Simulation summary

We ran HSE06 hybrid DFT on CoNiZnSi (F-43m) (remark: doubtful) and found that its lowest q = 0 optical phonon frequency ν_opt (minus sign if imaginary) is 206.8 cm^-1.